First-principles data

Compound & Case & Method & Remark & E_f (close antisite pair) [eV] \\
\hline
anti-rutile Ti2N & interchange of one N atom and one Ti atom, charge: 0 & r²SCAN & ends as another defect, in which an exchanged atom lies far from the site that it was given & 13.59 \\